First-principles data

| Compound | Space group | Theory | Result |
|---|---|---|---|
| Al1 Ba2 S5 Y1 | No. 36 | r2SCAN+rVV10 | vibrational entropy at 50 K 31.5 J/(mol K); vibrational entropy at 100 K 94.5 J/(mol K); vibrational entropy at 200 K 205.2 J/(mol K); vibrational entropy at 298 K 283.5 J/(mol K); vibrational entropy at 600 K 432.9 J/(mol K); vibrational entropy at 1000 K 546.3 J/(mol K) |
| Ba3 Pd4 Zn2 | No. 12 | r2SCAN | energy above the ground-state hull 27 meV per atom; cohesive energy per atom 3.40 eV/atom; density of states at the Fermi energy 0.51 per eV per atom; bare electronic specific heat coefficient γ 10.89 mJ/(mol K²); density ρ 7.10 g/cc |
| In3 Ir2 Nb3 | No. 189 | r2SCAN | energy above the ground-state hull 53 meV per atom; cohesive energy per atom 5.42 eV/atom; density of states at the Fermi energy 0.53 per eV per atom; bare electronic specific heat coefficient γ 10.08 mJ/(mol K²); density ρ 11.41 g/cc; E_form (SOC) -0.325 eV/atom |
| Ca1 Co5 | No. 191 | PBEsol+DMFT | Sommerfeld coefficient γ 118.14 mJ/(mol K²) |
| Ba4MnRh4Cu | P2/m | r2SCAN+rVV10, harmonic | r²SCAN minimum phonon frequency (negative if imaginary, otherwise set to 0) 0 cm⁻¹; maximum phonon frequency (r2SCAN) 236 cm⁻¹; centre of gravity of the r²SCAN vibrational density of states 106 cm⁻¹; upper bound over lower bound of the lowest forbidden phonon frequency range (DFT-r2SCAN, 1 if there is none) 1.13; zero-point energy (ZPE) calculated with r2SCAN 19.8 meV per atom; lattice vibrational entropy (r2SCAN, T = 298 K) 461 J/(mol K) |
| As1 Ca1 Li1 | No. 62 | r2SCAN | heat capacity at constant volume (50 K) 15.6 J/(mol K); heat capacity at constant volume (100 K) 39.3 J/(mol K); heat capacity at constant volume (200 K) 60.3 J/(mol K); heat capacity at constant volume (298 K) 67.5 J/(mol K); heat capacity at constant volume (600 K) 72.9 J/(mol K); heat capacity at constant volume (1000 K) 74.1 J/(mol K) |
| Au1 Ni1 Pd14 | No. 38 | r2SCAN | energy above the ground-state hull 29 meV per atom; cohesive energy per atom 4.08 eV/atom; density of states at the Fermi energy 1.08 per eV per atom; bare electronic specific heat coefficient γ 40.8 mJ/(mol K²); density ρ 12.11 g/cc; E_form (SOC) 0.007 eV/atom |
| Sr2As | I4/mmm | r2SCAN+rVV10 | vibrational entropy at 50 K 23.1 J/(mol K); vibrational entropy at 100 K 59.1 J/(mol K); vibrational entropy at 200 K 105.9 J/(mol K); vibrational entropy at 298 K 134.7 J/(mol K); vibrational entropy at 600 K 186.3 J/(mol K); vibrational entropy at 1000 K 224.4 J/(mol K) |